DFT results

## HfMoS2Te2 (P-6m2)
rev-vdW-DF2 results
unit cell volume: 132.5 Å³
number of formula units Z: 1
volume per atom: 22.09 Å³

## ordered CGe2.5Si2.5 (P3m1)
MACE-MPA-0 (machine-learned potential) results
unit-cell volume (12 atoms): 216.5 Å³

## BaMgO6Zr2 (I-42m)
rigid-ion Morse (force field) results
volume of the conventional unit cell (Z = 2): 271.1 Å³

## Ge2Cl (P-3m1)
r²SCAN+D4 results
volume of the conventional unit cell: 156.2 Å³
number of formula units Z: 2